Calculated properties

crystal	symmetry	theory	result
hexagonal Ir₃PuB₂	#191	MACE-MPA-0 (machine-learned potential)	unit-cell volume 81.54 Å³; number of formula units Z 1; volume per atom 13.59 Å³
orthorhombic ordered In₀.₅Ga₀.₅Te₀.₂₅S₀.₇₅	#42	r2SCAN	volume of the unit cell 824.3 Å³; number of atoms in the cell 32; volume per atom 25.76 Å³
monoclinic PdIF	#7	r²SCAN+rVV10	cell volume 123.0 Å³; number of atoms in the cell 6; volume per atom 20.50 Å³
monoclinic SnMgCu₂SSe₃	#8	r2SCAN	unit cell volume 369.8 Å³; number of atoms in the cell 16
ZrCu4Si2	P42/mnm	revTPSS	volume of the unit cell 184.9 Å³; number of atoms in the cell 14; volume per atom 13.21 Å³
MgZnSn2O6	R3	rigid-ion Morse (force field)	volume of the unit cell (hexagonal axes, 30 atoms) 340.1 Å³
Tl2ZrTeO6	Fm-3m	r2SCAN	unit cell volume 543.6 Å³; number of atoms in the cell 40
alpha-quartz SiO₂	#152	non-SCC DFTB (tight binding)	cell volume (Z = 3) 110.7 Å³
orthorhombic Ni₄PdPtFe₂	#38	EAM (force field)	unit cell volume 190.5 Å³; number of atoms in the cell 16; volume per atom 11.91 Å³
rhombohedral PtP₂O₂	#166	rev-vdW-DF2	unit cell volume (hexagonal axes, 15 atoms) 234.1 Å³; volume per atom 15.61 Å³
tetragonal NiCaGe₃	#107	r2SCAN	unit-cell volume (10 atoms) 180.4 Å³
orthorhombic SnSi₂O₆	#21	SevenNet-l3i5 (machine-learned potential)	unit cell volume 297.9 Å³; number of formula units Z 2; volume per atom 16.55 Å³